At the PBE level, Tm2Co2Hg (space group P4/mbm) shows a cell volume (Z = 2) of 190.6 Å³ and a volume per atom of 19.06 Å³.